Task: estimate the HSE06 hybrid DFT result for monoclinic Cd1 N3 Sr1 Ta1 (Cc).
Answer: unit cell volume (Z = 4) 407.5 Å³ and volume per atom 16.98 Å³